DFT results

## Ca2Pd4Ge3 in Cmce
r2SCAN results
Ca-site V_zz: 1.03 ×10²¹ V/m²
(V_xx − V_yy)/V_zz at the Ca site: 0.20
magnitude of the Ca quadrupole coupling constant: 1.02 MHz
max. NQR freq. (Ca): 0.217 MHz

## Nb12PdGa3 in Pmmm
r2SCAN results
Pd-site V_zz: 1.12 ×10²¹ V/m²
(V_xx − V_yy)/V_zz at the Pd site: 0.31
magnitude of the Pd quadrupole coupling constant: 17.9 MHz
max. NQR freq. (Pd): 5.26 MHz

## C₂H₁₂F₆N₂O₆P₂U₂ in #2
r2SCAN+rVV10 results
N-site V_zz: 1.97 ×10²¹ V/m²
(V_xx − V_yy)/V_zz at the N site: 0.20
magnitude of the N quadrupole coupling constant: 0.975 MHz
max. NQR freq. (N): 0.781 MHz
C-site V_zz: 3.89 ×10²¹ V/m²
(V_xx − V_yy)/V_zz at the C site: 0.40

## IrFeZr₂ in #123
r2SCAN results
Zr-site V_zz: -0.29 ×10²¹ V/m²
(V_xx − V_yy)/V_zz at the Zr site: 0.00
magnitude of the Zr quadrupole coupling constant: 1.25 MHz
max. NQR freq. (Zr): 0.376 MHz
Fe-site V_zz: 1.97 ×10²¹ V/m²
(V_xx − V_yy)/V_zz at the Fe site: 0.00